forsterite (Mg2SiO4) in Pnma, at 600 K | r2SCAN | median velocity of phonons carrying heat along the worst-conducting direction 3.6 km s⁻¹ | κ-weighted median phonon lifetime for transport along the least conductive direction 3.1 ps
B2 Ba1 S4 in Cc, T/K = 600 | r2SCAN | median velocity of phonons carrying heat along the worst-conducting direction 2.0 km s⁻¹ | κ-weighted median phonon lifetime for transport along the least conductive direction 3.7 ps
PbFCl-type yttrium oxide chloride, T/K = 600 | r2SCAN | median velocity of phonons carrying heat along the worst-conducting direction 1.8 km s⁻¹ | κ-weighted median phonon lifetime for transport along the least conductive direction 1.0 ps
Cl2 Cu2 O1 in Fddd, T/K = 300 | r2SCAN | median speed of heat-carrying phonons along the highest-κ direction 2.0 km s⁻¹ | median phonon lifetime (heat-carrying modes, κ<sub>max</sub> direction) 6.8 ps
CsMnP in P4/nmm, at 600 K | r2SCAN+rVV10 | median speed of heat-carrying phonons along the highest-κ direction 1.3 km s⁻¹ | median phonon lifetime (heat-carrying modes, κ<sub>max</sub> direction) 7.7 ps
Cr4 La1 Se8 in R-3m, T/K = 600 | r2SCAN | median speed of heat-carrying phonons along the highest-κ direction 1.5 km s⁻¹ | median phonon lifetime (heat-carrying modes, κ<sub>max</sub> direction) 7.2 ps
CaAlGeF in P4/nmm, at 600 K | r2SCAN | median speed of heat-carrying phonons along the highest-κ direction 1.9 km s⁻¹ | median phonon lifetime (heat-carrying modes, κ<sub>max</sub> direction) 1.6 ps
NiPtIrO6 in P-31c, at 300 K | r2SCAN+U | median velocity of phonons carrying heat along the worst-conducting direction 1.6 km s⁻¹ | κ-weighted median phonon lifetime for transport along the least conductive direction 16 ps
B2 Fe1 O4 in P-1, T/K = 600 | r2SCAN+U | median velocity of phonons carrying heat along the worst-conducting direction 2.6 km s⁻¹ | κ-weighted median phonon lifetime for transport along the least conductive direction 3.1 ps
calcium metatantalate in C2/m, T/K = 600 | r2SCAN | median speed of heat-carrying phonons along the highest-κ direction 2.3 km s⁻¹ | median phonon lifetime (heat-carrying modes, κ<sub>max</sub> direction) 3.7 ps
Fe1 O6 V2 in C2/m, T/K = 300 | r2SCAN+U | median velocity of phonons carrying heat along the worst-conducting direction 1.9 km s⁻¹ | κ-weighted median phonon lifetime for transport along the least conductive direction 2.6 ps
Al1 Ca2 Mn1 Se5 in Cmc2<sub>1</sub>, T/K = 300 | r2SCAN | median velocity of phonons carrying heat along the worst-conducting direction 1.2 km s⁻¹ | κ-weighted median phonon lifetime for transport along the least conductive direction 3.7 ps
SrMnIrO6 in P312, at 600 K | r2SCAN+U | median velocity of phonons carrying heat along the worst-conducting direction 1.6 km s⁻¹ | κ-weighted median phonon lifetime for transport along the least conductive direction 5.7 ps
Eu1 I3 Rb1 in Cmcm, T/K = 300 | r2SCAN+rVV10 | median velocity of phonons carrying heat along the worst-conducting direction 0.78 km s⁻¹ | κ-weighted median phonon lifetime for transport along the least conductive direction 7.0 ps
1T-platinum(IV) selenide, T/K = 600 | r2SCAN+rVV10 | median velocity of phonons carrying heat along the worst-conducting direction 0.68 km s⁻¹ | κ-weighted median phonon lifetime for transport along the least conductive direction 20 ps
Sb1 Si1 Te3 in R-3, T/K = 600 | r2SCAN+rVV10 | median speed of heat-carrying phonons along the highest-κ direction 1.3 km s⁻¹ | median phonon lifetime (heat-carrying modes, κ<sub>max</sub> direction) 9.1 ps
AgNiPd2O6 in C2/m, at 300 K | r2SCAN+U | median speed of heat-carrying phonons along the highest-κ direction 2.7 km s⁻¹ | median phonon lifetime (heat-carrying modes, κ<sub>max</sub> direction) 3.5 ps
B6 Br1 Cs3 H12 S4 in P6<sub>3</sub>mc, T/K = 300 | r2SCAN | median speed of heat-carrying phonons 1.5 km s⁻¹
Rb2MgTe2 in Ibam, at 300 K | r2SCAN+rVV10 | median speed of heat-carrying phonons along the highest-κ direction 1.1 km s⁻¹ | median phonon lifetime (heat-carrying modes, κ<sub>max</sub> direction) 6.1 ps
C8 N8 Ni2 W1 in I4/mcm, T/K = 300 | r2SCAN | median speed of heat-carrying phonons 3.0 km s⁻¹
BaCuCrTe3 in P21/m, at 300 K | r2SCAN+rVV10 | median velocity of phonons carrying heat along the worst-conducting direction 1.2 km s⁻¹ | κ-weighted median phonon lifetime for transport along the least conductive direction 17 ps
Cr1 F6 Nb1 in P-1, T/K = 300 | r2SCAN+U | median speed of heat-carrying phonons along the highest-κ direction 2.5 km s⁻¹ | median phonon lifetime (heat-carrying modes, κ<sub>max</sub> direction) 2.6 ps
suzukiite (BaVSi<sub>2</sub>O<sub>7</sub>), T/K = 600 | r2SCAN+U | median velocity of phonons carrying heat along the worst-conducting direction 2.7 km s⁻¹ | κ-weighted median phonon lifetime for transport along the least conductive direction 6.8 ps
CdI2-type palladium ditelluride, T/K = 300 | r2SCAN+rVV10 | median velocity of phonons carrying heat along the worst-conducting direction 0.96 km s⁻¹ | κ-weighted median phonon lifetime for transport along the least conductive direction 12 ps
tetragonal bismuthyl bromide, T/K = 300 | r2SCAN+rVV10 | median velocity of phonons carrying heat along the worst-conducting direction 0.91 km s⁻¹ | κ-weighted median phonon lifetime for transport along the least conductive direction 10 ps
Ni2P2Se3S3 in P1, at 600 K | r2SCAN+rVV10 | median velocity of phonons carrying heat along the worst-conducting direction 1.7 km s⁻¹ | κ-weighted median phonon lifetime for transport along the least conductive direction 31 ps
gamma-manganese(III) oxyhydroxide, T/K = 300 | r2SCAN+U | median velocity of phonons carrying heat along the worst-conducting direction 2.7 km s⁻¹ | κ-weighted median phonon lifetime for transport along the least conductive direction 14 ps
Mg2(PO4)(OH) in Pnma, at 300 K | r2SCAN | median speed of heat-carrying phonons 4.0 km s⁻¹ | median relaxation time of heat-carrying phonons 6.7 ps
LiLa2VO6 in P-1, at 300 K | r2SCAN | median speed of heat-carrying phonons along the highest-κ direction 2.0 km s⁻¹ | median phonon lifetime (heat-carrying modes, κ<sub>max</sub> direction) 6.0 ps
ordered In<sub>0.5</sub>Ga<sub>1.5</sub>O<sub>3</sub> in Cm, T/K = 300 | r2SCAN | median speed of heat-carrying phonons along the highest-κ direction 2.2 km s⁻¹ | median phonon lifetime (heat-carrying modes, κ<sub>max</sub> direction) 2.9 ps
Co1 Ge1 Na2 O4 in Pmn2<sub>1</sub>, T/K = 600 | r2SCAN+U | median velocity of phonons carrying heat along the worst-conducting direction 2.2 km s⁻¹ | κ-weighted median phonon lifetime for transport along the least conductive direction 7.6 ps
beta-selenium(IV) oxide, T/K = 300 | r2SCAN+rVV10 | median speed of heat-carrying phonons 2.2 km s⁻¹